First-principles data

- MgGa4 [Imma]: DFT (r2SCAN) elastic tensor component C11 81.8 GPa, elastic tensor component C12 45.2 GPa, elastic tensor component C13 50.4 GPa, elastic tensor component C22 90.3 GPa, elastic tensor component C23 51.0 GPa, elastic tensor component C33 61.7 GPa
- BaNi2Al2 [P4/nmm, No. 129]: DFT (r2SCAN) nearest-neighbour Ni–Al distance 2.34 Å, nearest-neighbour Ba–Ni distance 3.39 Å
- La5Ru2Pt [I4/mcm, No. 140]: DFT (r2SCAN) PDOS(EF) of lanthanum 5d orbitals per eV per atom of La 0.70, PDOS(EF) of lanthanum 4f orbitals per eV per atom of La 0.068, PDOS(EF) of ruthenium 4d orbitals per eV per atom of Ru 0.27, PDOS(EF) of platinum 5d orbitals per eV per atom of Pt 0.11
- La2NiPd3Sb4 [P-4m2, No. 115]: DFT (r2SCAN) electric field gradient Vzz at La 1.90 ×10²¹ V/m², lanthanum electric field gradient (EFG) asymmetry parameter 0.28, magnitude of the La quadrupole coupling constant 9.45 MHz, highest NQR transition frequency for La 2.01 MHz, electric field gradient Vzz at Ni -0.43 ×10²¹ V/m², nickel electric field gradient (EFG) asymmetry parameter 0.00